Calculated properties

1. cubic NbC: DFT (PBEsol) average linear CTE at room temperature 5.382 ppm/°C, thermodynamic Grüneisen parameter γ_th at room temperature 1.860, constant-pressure heat capacity at room temperature 37.32 J/(mol K), S(298.15 K) 34.08 J/(mol K) [experiment: linear thermal expansion coefficient = 6.84 10⁻⁶/K (face-centred cubic), heat capacity = 8.92 cal/(mol K) (298 K), standard entropy = 37.26 J/(mol K) (298 K)]